Formula & Symmetry & System & Theory & Absolute Seebeck coefficient S(T = 900 K) at doping level N = 1e+18 cm⁻³ [μV K⁻¹] & Absolute Seebeck coefficient S(T = 900 K) at doping level N = 1e+19 cm⁻³ [μV K⁻¹] & Absolute Seebeck coefficient S(T = 900 K) at doping level N = 1e+20 cm⁻³ [μV K⁻¹] & Absolute Seebeck coefficient S(T = 900 K) at doping level N = 1e+21 cm⁻³ [μV K⁻¹] \\
\hline
triclinic TeO$_2$ & No. 2 & free holes & r2SCAN + spin-orbit coupling & 786 & 587 & 388 & 186 \\